compound; space group; functional; electronic band gap at the HSE06 level [eV]
As2 Pb2 Sr1; P-3m1; DFT-HSE06; 0.16